First-principles data

Q: What does r2SCAN+rVV10 give for uranium zirconium antimonide (U3ZrSb5) [#193]?
A: The calculated band gap is 0.00 eV.

Q: What does HSE06 hybrid DFT give for cadmium iridium telluride (CdIr2Te4) [#227]?
A: The calculated band gap is 1.06 eV.

Task: estimate the DFT-LDA result for intermetallic CoAl3 [#123].
Answer: incompressibility 114 GPa

Task: estimate the GW (G0W0 from PBE) result for GeSi3 [P-4m2].
Answer: calculated min. direct gap 1.139 eV

Q: What does MACE-MPA-0 (machine-learned potential) give for TaRuCN [#156] (remark: without LO-TO splitting)?
A: The highest-frequency Γ mode without LO–TO splitting is 409 cm⁻¹.

Task: estimate the r2SCAN meta-GGA result for rubidium hexafluoroniobate (RbNbF6) [#148].
Answer: V/N 16.2 Å³ per atom

Task: estimate the r2SCAN meta-GGA result for zirconium gold hydride (Zr3AuH2) [#131].
Answer: ΔEf -0.47 eV per atom

Task: estimate the HSE06 hybrid DFT result for In2Te2S [#44].
Answer: magnetization M 0.00 Bohr magnetons per atom

Q: What does r2SCAN meta-GGA give for sodium iron oxide (NaFe2O4) [#2]?
A: The ΔEf is -1.60 eV per atom.

Q: What does DFT (PBE) give for TaW2 [I4/mmm]?
A: The near-Fermi-level density of states (DOS, window half-width ≈ 0.2 eV) is 0.412 states/eV per atom and the mean Fermi velocity ⟨vF⟩ is 7.644 10⁵ m/s.

Q: What does HSE06 hybrid DFT give for KLiSi2O5 [#4]?
A: The calculated band gap is 6.67 eV.

Q: What does DFT (PBE) give for L12 trinickel silicide (+1.6% [111] uniaxial strain)?
A: The mean Fermi velocity ⟨vF⟩ is 1.613 10⁵ m/s, the E_strain is 2.684 meV/atom and the applied uniaxial stress (σ > 0 for tension) is 4.923 GPa.

Q: What does r2SCAN meta-GGA give for TeOF2 [#4]?
A: The highest zone-centre vibrational wavenumber excluding the longitudinal-optical (LO) shift is 807 cm⁻¹, the dominant Raman peak position (120–400 cm⁻¹ window) is 371 cm⁻¹, the differential Raman cross-section per unit volume of the most intense peak between 120 and 400 cm⁻¹ is 62.5 10⁻⁹ per cm and steradian, the differential Raman cross-section per unit volume summed over all non-LO lines between 120 and 400 cm⁻¹ is 390.6 10⁻⁹ per cm and steradian and the area of the most intense Raman band in the 120–400 cm⁻¹ range as a percentage of the full-spectrum area is 5 %.

Q: What does r2SCAN meta-GGA give for intermetallic Sc3TcAg2 [#123]?
A: The V/N is 18.9 Å³ per atom.

Task: estimate the r2SCAN+U result for KVMoF6 [P4/nmm].
Answer: ΔEf -2.94 eV per atom

Task: estimate the DFT (PBE) result for double perovskite Ca2GaTaO6.
Answer: magnetization M 0.00 Bohr magnetons per atom

Q: What does RPBE give for a (110) slab of lanthanum rhodium silicide (LaRhSi) [#198]?
A: The RPBE molecular adsorption energy of N2 is -0.44 eV.

Task: estimate the r2SCAN meta-GGA result for niobium oxide dichloride (NbOCl2) [#13].
Answer: mass per unit volume 3.49 g/cm³, E_compound − E_competing phases -38 meV/atom and atomization energy per atom 5.04 eV per atom

Q: What does r2SCAN meta-GGA give for potassium lithium gallium fluoride (K2LiGaF6) [#225]?
A: The total (electronic + ionic) dielectric constant is 7.3.

Task: estimate the r2SCAN+rVV10 result for radium beryllium chloride (RaBe2Cl6) [#2].
Answer: magnetization M 0.00 Bohr magnetons per atom

Q: What does DFT (PBEsol) give for ZrPtGe [F-43m] (-3% uniaxial strain along [110])?
A: The longitudinal sound speed in the polycrystalline material is 4.924 km s⁻¹, the transverse wave speed cT in a polycrystalline solid is 2.500 km s⁻¹ and the Debye characteristic temperature from elastic data is 312.5 K.

Task: estimate the r2SCAN+U result for calcium cobalt oxide (Ca2CoO4) [#64].
Answer: mass per unit volume 4.26 g/cm³ and E_compound − E_competing phases 50 meV/atom

Q: What does DFT (PBEsol) give for magnesium germanium nitride (MgGeN2) [#156] (remark: without LO-TO splitting)?
A: The highest-frequency Γ mode without LO–TO splitting is 822 cm⁻¹.

Task: estimate the DFT (PBEsol) result for TaVNb2As2P2 [Pmm2] (1 + 1 superlattice).
Answer: near-Fermi-level density of states (DOS, window half-width ≈ 0.4 eV) 0.310 states/eV per atom